First-principles data

At the r²SCAN+U level, Cu2 Fe1 O4 (#141) shows an energy above hull of 65 meV/atom, a states at Fermi level of 0.44 per eV per atom, an unenhanced Sommerfeld coefficient of 7.28 mJ/(mol K²) and a density of 5.32 g/cm³.
According to DFT-r2SCAN, CePdSbH (P3m1) has an energy above hull of 0.0 meV/atom, a cohesive energy of 4.17 eV/atom, a states at Fermi level of 0.44 per eV per atom, an unenhanced Sommerfeld coefficient of 4.12 mJ/(mol K²), a density of 8.11 g/cm³ and a formation energy with spin-orbit coupling of -0.925 eV/atom.
At the DFT-r2SCAN level, Ag1 Ca1 Pd1 Sr1 (#38) shows an energy above hull of 22 meV/atom, a cohesive energy of 3.18 eV/atom, a states at Fermi level of 0.44 per eV per atom, an unenhanced Sommerfeld coefficient of 4.12 mJ/(mol K²) and a density of 5.24 g/cm³.
At the DFT-r2SCAN level, Mo13 P9 Sc1 (#187) shows an energy above hull of 20 meV/atom, a cohesive energy of 5.30 eV/atom, a states at Fermi level of 0.45 per eV per atom, an unenhanced Sommerfeld coefficient of 24.4 mJ/(mol K²) and a density of 7.84 g/cm³.
According to DFT-r2SCAN, Au6 In1 La1 (#25) has an energy above hull of 97 meV/atom, a cohesive energy of 3.76 eV/atom, a states at Fermi level of 0.36 per eV per atom, an unenhanced Sommerfeld coefficient of 6.80 mJ/(mol K²), a density of 14.2 g/cm³ and a formation energy with spin-orbit coupling of -0.405 eV/atom.
According to DFT-r2SCAN, Fe2 Rh1 Sn1 (#216) has an energy above hull of 109 meV/atom, a cohesive energy of 4.64 eV/atom, a states at Fermi level of 0.60 per eV per atom, an unenhanced Sommerfeld coefficient of 5.68 mJ/(mol K²), a density of 9.63 g/cm³ and a formation energy with spin-orbit coupling of -0.132 eV/atom.
At the DFT-r2SCAN level, Al5 Mo1 (#150) shows an energy above hull of 0.0 meV/atom, a cohesive energy of 4.19 eV/atom, a states at Fermi level of 0.21 per eV per atom, an unenhanced Sommerfeld coefficient of 2.94 mJ/(mol K²) and a density of 4.22 g/cm³. Measurements on Al5 Mo1 (phase not stated) find a density of 3.981 g/cm³ (X-ray).
At the r²SCAN+rVV10 level, Cl5 Eu2 (#15) shows an energy above hull of 0.0 meV/atom, a cohesive energy of 4.33 eV/atom, a states at Fermi level of 1.48 per eV per atom, an unenhanced Sommerfeld coefficient of 24.36 mJ/(mol K²) and a density of 4.57 g/cm³.
According to DFT-r2SCAN, Ga4 Pd1 Pt1 Y2 (#38) has an energy above hull of 2 meV/atom, a cohesive energy of 4.61 eV/atom, a states at Fermi level of 0.36 per eV per atom, an unenhanced Sommerfeld coefficient of 6.88 mJ/(mol K²), a density of 8.60 g/cm³ and a formation energy with spin-orbit coupling of -0.931 eV/atom.
According to DFT-r2SCAN, Au1 Ga1 Mg2 (#123) has an energy above hull of 35 meV/atom, a cohesive energy of 2.79 eV/atom, a states at Fermi level of 0.29 per eV per atom, an unenhanced Sommerfeld coefficient of 2.76 mJ/(mol K²), a density of 7.29 g/cm³ and a formation energy with spin-orbit coupling of -0.377 eV/atom.
At the DFT-r2SCAN level, Mn3 Ni12 Si1 (#123) shows an energy above hull of 4 meV/atom, a cohesive energy of 4.64 eV/atom, a states at Fermi level of 0.52 per eV per atom, an unenhanced Sommerfeld coefficient of 19.8 mJ/(mol K²) and a density of 8.47 g/cm³.
At the DFT-r2SCAN level, Fe1 Hf2 La1 N4 (#63) shows an energy above hull of 85 meV/atom, a cohesive energy of 6.56 eV/atom, a states at Fermi level of 0.18 per eV per atom, an unenhanced Sommerfeld coefficient of 3.36 mJ/(mol K²), a density of 9.96 g/cm³ and a formation energy with spin-orbit coupling of -1.501 eV/atom.
At the DFT-r2SCAN level, Ir1 Pd2 V1 (#38) shows an energy above hull of 91 meV/atom, a cohesive energy of 5.28 eV/atom, a states at Fermi level of 0.73 per eV per atom, an unenhanced Sommerfeld coefficient of 6.88 mJ/(mol K²), a density of 13.4 g/cm³ and a formation energy with spin-orbit coupling of -0.280 eV/atom.
At the DFT-r2SCAN level, Rh4 Sb3 Te5 (#146) shows an energy above hull of 15 meV/atom, a cohesive energy of 3.92 eV/atom, a states at Fermi level of 0.38 per eV per atom, an unenhanced Sommerfeld coefficient of 10.8 mJ/(mol K²), a density of 8.71 g/cm³ and a formation energy with spin-orbit coupling of -0.511 eV/atom.
According to DFT-r2SCAN, Rh5 Sc2 Si2 Zn1 (#127) has an energy above hull of 0.0 meV/atom, a cohesive energy of 5.59 eV/atom, a states at Fermi level of 0.18 per eV per atom, an unenhanced Sommerfeld coefficient of 4.2 mJ/(mol K²) and a density of 8.11 g/cm³.
According to r²SCAN+rVV10, Cl2 Po2 Th1 (#12) has an energy above hull of 51 meV/atom, a cohesive energy of 4.36 eV/atom, a states at Fermi level of 0.21 per eV per atom, an unenhanced Sommerfeld coefficient of 2.45 mJ/(mol K²), a density of 7.10 g/cm³ and a formation energy with spin-orbit coupling of -1.552 eV/atom.
According to DFT-r2SCAN, Ag4 Au4 Sb1 (#139) has an energy above hull of 62 meV/atom, a cohesive energy of 3.09 eV/atom, a states at Fermi level of 0.29 per eV per atom, an unenhanced Sommerfeld coefficient of 6.21 mJ/(mol K²), a density of 13.57 g/cm³ and a formation energy with spin-orbit coupling of -0.006 eV/atom.
At the r²SCAN+rVV10 level, Br9 Cs3 Mg2 Pu1 (#164) shows an energy above hull of 31 meV/atom, a cohesive energy of 3.42 eV/atom, a states at Fermi level of 0.05 per eV per atom, an unenhanced Sommerfeld coefficient of 1.8 mJ/(mol K²), a density of 4.66 g/cm³ and a formation energy with spin-orbit coupling of -1.856 eV/atom.
At the DFT-r2SCAN level, Ag2 Ca6 In1 (#71) shows an energy above hull of 23 meV/atom, a cohesive energy of 2.59 eV/atom, a states at Fermi level of 0.65 per eV per atom, an unenhanced Sommerfeld coefficient of 13.77 mJ/(mol K²) and a density of 3.35 g/cm³.
At the DFT-r2SCAN level, Zn1 Zr3 (#123) shows an energy above hull of 29 meV/atom, a cohesive energy of 4.77 eV/atom, a states at Fermi level of 1.01 per eV per atom, an unenhanced Sommerfeld coefficient of 9.56 mJ/(mol K²) and a density of 6.69 g/cm³.
At the DFT-r2SCAN level, Al1 Fe1 Rh1 Ta1 (#216) shows an energy above hull of 71 meV/atom, a cohesive energy of 5.97 eV/atom, a states at Fermi level of 0.32 per eV per atom, an unenhanced Sommerfeld coefficient of 3.04 mJ/(mol K²), a density of 10.81 g/cm³ and a formation energy with spin-orbit coupling of -0.560 eV/atom.
At the r²SCAN+U level, Cu2 O24 P6 V3 W1 (#1) shows an energy above hull of 31 meV/atom, a states at Fermi level of 0.29 per eV per atom, an unenhanced Sommerfeld coefficient of 24.8 mJ/(mol K²), a density of 3.81 g/cm³ and a states at Fermi level with spin-orbit coupling of 0.29 per eV per atom.
At the DFT-r2SCAN level, Mg9 Sr1 Zn2 (#141) shows an energy above hull of 0.0 meV/atom, a cohesive energy of 1.77 eV/atom, a states at Fermi level of 0.34 per eV per atom, an unenhanced Sommerfeld coefficient of 9.5 mJ/(mol K²) and a density of 2.63 g/cm³.
According to DFT-r2SCAN, Fe1 Ti1 V2 (#71) has an energy above hull of 30 meV/atom, a cohesive energy of 4.76 eV/atom, a states at Fermi level of 0.54 per eV per atom, an unenhanced Sommerfeld coefficient of 5.12 mJ/(mol K²) and a density of 6.57 g/cm³.